Calculated properties

amorphous In₀.₆₉Sn₀.₁₉W₀.₀₇Mg₀.₀₅Ox by r²SCAN+rVV10 (remark: a learned potential made the glass) -> density d 6.64 g/cc
Hf3Mo in Fm-3m by r2SCAN -> ρ_calc 13.06 g/cc, cohesion energy 6.03 eV/atom, electronic density of states at the Fermi level N(E_F) 1.433 per eV per atom
S6 Sn5 in C2/m by r²SCAN+rVV10 -> ρ_calc 4.87 g/cc, energy relative to competing phases 91 meV/atom, cohesion energy 3.66 eV/atom, electronic density of states at the Fermi level N(E_F) 0.31 per eV per atom
N2 Nb1 Y1 in Pnma by r2SCAN -> ρ_calc 6.92 g/cc, energy relative to competing phases 40 meV/atom, cohesion energy 6.64 eV/atom, electronic density of states at the Fermi level N(E_F) 0.21 per eV per atom
amorphous Si-Al-O-N (cation ratio Si:Al = 76:24, N/(N+O) = 0.13) by r²SCAN+rVV10 (remark: a learned potential made the glass) -> volumetric mass density 2.474 g/cc, Young's modulus 95.220 GPa, average cation CN 4.009, average nearest-neighbor bond length 1.671 angstrom, formation energy E_f -2.699 eV/atom
Ni4 Sb1 Sn3 Sr2 in P4̄m2 by r2SCAN -> ρ_calc 7.10 g/cc
Pb6 S5 in C2/m by r²SCAN+rVV10 -> ρ_calc 7.78 g/cc, energy relative to competing phases 100 meV/atom, cohesion energy 3.60 eV/atom, electronic density of states at the Fermi level N(E_F) 0.05 per eV per atom
Cu2 Rh1 Sc1 in F4̄3m by r2SCAN -> ρ_calc 8.00 g/cc, energy relative to competing phases 194 meV/atom, cohesion energy 4.66 eV/atom, electronic density of states at the Fermi level N(E_F) 0.48 per eV per atom
O10 Sn2 Ti1 Zn2 Zr1 in Cm by HSE06 -> ρ_calc 5.411 g/cc, mean nearest-neighbour distance 1.964 angstrom, unit cell dimension a 10.18 angstrom, lattice constant b 3.878 angstrom, cell parameter along the c axis 10.38 angstrom, β angle of the conventional unit cell 91.38 degrees
As1 Sn1 Te3 in R3m by optB86b-vdW -> ρ_calc 6.48 g/cc, energy relative to competing phases 28 meV/atom, electronic density of states at the Fermi level N(E_F) 0.55 per eV per atom
Fe2 Mg1 in Fd3̄m by r2SCAN -> ρ_calc 5.18 g/cc, energy relative to competing phases 158 meV/atom, cohesion energy 3.52 eV/atom, electronic density of states at the Fermi level N(E_F) 0.80 per eV per atom
Ni6Ir in C2 by r2SCAN -> ρ_calc 11.55 g/cc, energy relative to competing phases 0 meV/atom, cohesion energy 5.01 eV/atom, electronic density of states at the Fermi level N(E_F) 0.92 per eV per atom
Bi3 In1 O6 in Ia3̄ by r2SCAN -> ρ_calc 8.55 g/cc, energy relative to competing phases 108 meV/atom, cohesion energy 3.95 eV/atom
Hf3InP2 in P63/mmc by r2SCAN -> ρ_calc 10.00 g/cc, cohesion energy 5.72 eV/atom, electronic density of states at the Fermi level N(E_F) 0.54 per eV per atom
MnSO3 in R-3 by r²SCAN+U -> ρ_calc 3.46 g/cc, energy relative to competing phases 89 meV/atom [observed: MnSO3 (phase not stated): density = 4 g/cm³ (298 K)]
Ge1 Po1 Y1 in P3̄m1 by r2SCAN -> ρ_calc 6.75 g/cc, energy relative to competing phases 179 meV/atom, cohesion energy 4.20 eV/atom, electronic density of states at the Fermi level N(E_F) 0.21 per eV per atom
Nb2 Ti2 V3 Zn5 in P6̄m2 by PBEsol -> ρ_calc 7.27 g/cc, energy relative to competing phases 13 meV/atom, electronic density of states at the Fermi level N(E_F) 0.86 per eV per atom
S5 Sn4 Sr3 in R3̄m by r²SCAN+rVV10 -> ρ_calc 4.03 g/cc, energy relative to competing phases 94 meV/atom, cohesion energy 4.25 eV/atom
M'-type yttrium tantalate by r2SCAN -> ρ_calc 7.53 g/cc, energy relative to competing phases -67 meV/atom, cohesion energy 7.47 eV/atom [observed: YTaO4 (M' monoclinic, P2/c): density = 7.55 g/cm³ (lightly doped phosphor)]
Cs3 K8 Sb1 Te4 in I4/m by r²SCAN+rVV10 -> ρ_calc 3.05 g/cc, energy relative to competing phases 23 meV/atom, cohesion energy 2.46 eV/atom
Co3 Mn1 in Pm3̄m by PBEsol -> ρ_calc 9.47 g/cc, energy relative to competing phases 69 meV/atom, electronic density of states at the Fermi level N(E_F) 1.35 per eV per atom
As2 Cd1 Ge2 P2 Zn1 in C2 by r²SCAN+rVV10 -> ρ_calc 5.00 g/cc, energy relative to competing phases 27 meV/atom, cohesion energy 3.22 eV/atom
Al1 Hg1 Zr2 in Cmmm by r2SCAN -> ρ_calc 8.425 g/cc, mean nearest-neighbour distance 3.011 angstrom, unit cell dimension a 6.023 angstrom, lattice constant b 8.497 angstrom, cell parameter along the c axis 3.159 angstrom, minimum pair distance r_min around Hg sites 3.011 angstrom
Sc2 Zn3 Zr1 in P4/mmm by r2SCAN -> ρ_calc 5.671 g/cc, mean nearest-neighbour distance 2.874 angstrom, unit cell dimension a 3.319 angstrom, cell parameter along the c axis 10.03 angstrom, average first-shell bond length around the Zn site 3.031 angstrom
amorphous Zr64Lu18La13Hf5 oxide by r²SCAN+rVV10 (remark: a learned potential made the glass) -> density d 6.35 g/cc
Al4 Fe1 in Pmmn, without spin polarization by r2SCAN -> ρ_calc 3.63 g/cc, cohesion energy 3.95 eV/atom, electronic density of states at the Fermi level N(E_F) 0.419 per eV per atom
amorphous Y47Hf27Zr26 oxide by r²SCAN+rVV10 (remark: a learned potential made the glass) -> volumetric mass density 6.333 g/cc, Young's modulus 124.813 GPa, average cation CN 6.244, average nearest-neighbor bond length 2.199 angstrom, formation energy E_f -3.779 eV/atom
Co9 Hf2 Zr1 in R3̄m by r2SCAN -> ρ_calc 10.3 g/cc
Al2 N4 W1 in I4̄2d by r2SCAN -> ρ_calc 5.86 g/cc, energy relative to competing phases 107 meV/atom, cohesion energy 5.93 eV/atom
GaTi2Te4 in C2/m by r²SCAN+rVV10 -> ρ_calc 5.95 g/cc
amorphous Fe–Ta–Si–P (69 at.% Fe, 10 at.% Ta, 16 at.% Si and 5 at.% P) by r2SCAN (remark: a learned potential made the glass) -> volumetric mass density 8.309 g/cc, average coordination number 12.3, average nearest-neighbor bond length 2.603 angstrom, formation energy E_f -0.0848 eV/atom
silver gallium sulfide in P3m1 by r2SCAN -> ρ_calc 5.31 g/cc, energy relative to competing phases 146 meV/atom, cohesion energy 3.39 eV/atom [observed: AgGaS2 (chalcopyrite, I-42d): density = 4.72 g/cm³ (X-ray)]